Computed values

When amorphous Si53H26N11C10 at 2.254 g/cm³ is calculated with r²SCAN+rVV10 (remark: a learned potential made the glass; the alloy has partly unmixed; this method failed its lab check; its conductivities tend to be low), the κ_AF(100 K) is 0.366 W m⁻¹ K⁻¹, the κ_AF(150 K) is 0.496 W m⁻¹ K⁻¹, the κ_AF(200 K) is 0.577 W m⁻¹ K⁻¹, the κ_AF(250 K) is 0.628 W m⁻¹ K⁻¹, the κ_AF(400 K) is 0.703 W m⁻¹ K⁻¹ and the κ_AF(500 K) is 0.725 W m⁻¹ K⁻¹.
We ran r²SCAN+rVV10 on Hf0.91Si0.09OxNy glass (N/(N+O) = 0.22) (remark: a learned potential made the glass; this method failed its lab check; its conductivities tend to be low) and found that its κ_AF(100 K) is 0.386 W m⁻¹ K⁻¹, its κ_AF(150 K) is 0.524 W m⁻¹ K⁻¹, its κ_AF(200 K) is 0.632 W m⁻¹ K⁻¹, its κ_AF(250 K) is 0.712 W m⁻¹ K⁻¹, its κ_AF(400 K) is 0.845 W m⁻¹ K⁻¹ and its κ_AF(500 K) is 0.887 W m⁻¹ K⁻¹.
When (SiO2)0.815(Na2O)0.185 glass is calculated with r²SCAN+rVV10 (remark: a learned potential made the glass; this method failed its lab check; its conductivities tend to be low), the κ_AF(100 K) is 0.427 W m⁻¹ K⁻¹, the κ_AF(150 K) is 0.581 W m⁻¹ K⁻¹, the κ_AF(200 K) is 0.686 W m⁻¹ K⁻¹, the κ_AF(250 K) is 0.760 W m⁻¹ K⁻¹, the κ_AF(400 K) is 0.892 W m⁻¹ K⁻¹ and the κ_AF(500 K) is 0.941 W m⁻¹ K⁻¹.
We ran r²SCAN+rVV10 on La0.71Zr0.29O1.645 glass (remark: a learned potential made the glass; this method failed its lab check; its conductivities tend to be low) and found that its κ_AF(100 K) is 0.426 W m⁻¹ K⁻¹, its κ_AF(150 K) is 0.564 W m⁻¹ K⁻¹, its κ_AF(200 K) is 0.656 W m⁻¹ K⁻¹, its κ_AF(250 K) is 0.717 W m⁻¹ K⁻¹, its κ_AF(400 K) is 0.805 W m⁻¹ K⁻¹ and its κ_AF(500 K) is 0.830 W m⁻¹ K⁻¹.
When Si0.5C0.36N0.14 glass (ρ = 2.302 g/cm³) is calculated with r²SCAN+rVV10 (remark: a learned potential made the glass; this method failed its lab check; its conductivities tend to be low), the κ_AF(600 K) is 1.13 W m⁻¹ K⁻¹.
When amorphous Sb27Ge5Se68 is calculated with r²SCAN+rVV10 (remark: a learned potential made the glass; this method failed its lab check; its conductivities tend to be low), the κ_AF(600 K) is 0.156 W m⁻¹ K⁻¹.
We ran r²SCAN+rVV10 on HfOxNy glass (N/(N+O) = 0.49) (remark: a learned potential made the glass; this method failed its lab check; its conductivities tend to be low) and found that its κ_AF(100 K) is 0.425 W m⁻¹ K⁻¹, its κ_AF(150 K) is 0.571 W m⁻¹ K⁻¹, its κ_AF(200 K) is 0.686 W m⁻¹ K⁻¹, its κ_AF(250 K) is 0.772 W m⁻¹ K⁻¹, its κ_AF(400 K) is 0.914 W m⁻¹ K⁻¹ and its κ_AF(500 K) is 0.959 W m⁻¹ K⁻¹.
We ran r²SCAN+rVV10 on Li0.375P0.125S0.5 glass (remark: a learned potential made the glass; this method failed its lab check; its conductivities tend to be low) and found that its κ_AF(100 K) is 0.285 W m⁻¹ K⁻¹, its κ_AF(150 K) is 0.347 W m⁻¹ K⁻¹, its κ_AF(200 K) is 0.382 W m⁻¹ K⁻¹, its κ_AF(250 K) is 0.402 W m⁻¹ K⁻¹, its κ_AF(400 K) is 0.428 W m⁻¹ K⁻¹ and its κ_AF(500 K) is 0.435 W m⁻¹ K⁻¹.
When amorphous Sb23Te67Se10 is calculated with r²SCAN+rVV10 (remark: a learned potential made the glass; this method failed its lab check; its conductivities tend to be low), the κ_AF(600 K) is 0.159 W m⁻¹ K⁻¹.
We ran r²SCAN+rVV10 on Si0.8B0.2OxNy glass (N/(N+O) = 0.72) (remark: a learned potential made the glass; this method failed its lab check; its conductivities tend to be low) and found that its κ_AF(100 K) is 0.456 W m⁻¹ K⁻¹, its κ_AF(150 K) is 0.732 W m⁻¹ K⁻¹, its κ_AF(200 K) is 0.948 W m⁻¹ K⁻¹, its κ_AF(250 K) is 1.11 W m⁻¹ K⁻¹, its κ_AF(400 K) is 1.40 W m⁻¹ K⁻¹ and its κ_AF(500 K) is 1.51 W m⁻¹ K⁻¹.
We ran r²SCAN+rVV10 on As26Sb40Se34 glass (remark: a learned potential made the glass; this method failed its lab check; its conductivities tend to be low) and found that its κ_AF(600 K) is 0.182 W m⁻¹ K⁻¹.
When La0.63Zr0.16Hf0.12Ti0.09O1.685 glass is calculated with r²SCAN+rVV10 (remark: a learned potential made the glass; this method failed its lab check; its conductivities tend to be low), the κ_AF(100 K) is 0.417 W m⁻¹ K⁻¹, the κ_AF(150 K) is 0.556 W m⁻¹ K⁻¹, the κ_AF(200 K) is 0.651 W m⁻¹ K⁻¹, the κ_AF(250 K) is 0.715 W m⁻¹ K⁻¹, the κ_AF(400 K) is 0.810 W m⁻¹ K⁻¹ and the κ_AF(500 K) is 0.838 W m⁻¹ K⁻¹.
We ran r²SCAN+rVV10 on amorphous Si58Ca42 oxide (remark: a learned potential made the glass; this method failed its lab check; its conductivities tend to be low) and found that its κ_AF(100 K) is 0.461 W m⁻¹ K⁻¹, its κ_AF(150 K) is 0.619 W m⁻¹ K⁻¹, its κ_AF(200 K) is 0.720 W m⁻¹ K⁻¹, its κ_AF(250 K) is 0.789 W m⁻¹ K⁻¹, its κ_AF(400 K) is 0.906 W m⁻¹ K⁻¹ and its κ_AF(500 K) is 0.947 W m⁻¹ K⁻¹.
When amorphous Ge48Se40Te12 is calculated with r²SCAN+rVV10 (remark: a learned potential made the glass; this method failed its lab check; its conductivities tend to be low), the κ_AF(100 K) is 0.168 W m⁻¹ K⁻¹, the κ_AF(150 K) is 0.179 W m⁻¹ K⁻¹, the κ_AF(200 K) is 0.184 W m⁻¹ K⁻¹, the κ_AF(250 K) is 0.186 W m⁻¹ K⁻¹, the κ_AF(400 K) is 0.189 W m⁻¹ K⁻¹ and the κ_AF(500 K) is 0.190 W m⁻¹ K⁻¹.
We ran r²SCAN+rVV10 on Sn0.54Zn0.23Zr0.14W0.09O1.86 glass (remark: a learned potential made the glass; this method failed its lab check; its conductivities tend to be low) and found that its κ_AF(100 K) is 0.412 W m⁻¹ K⁻¹, its κ_AF(150 K) is 0.552 W m⁻¹ K⁻¹, its κ_AF(200 K) is 0.650 W m⁻¹ K⁻¹, its κ_AF(250 K) is 0.718 W m⁻¹ K⁻¹, its κ_AF(400 K) is 0.825 W m⁻¹ K⁻¹ and its κ_AF(500 K) is 0.858 W m⁻¹ K⁻¹.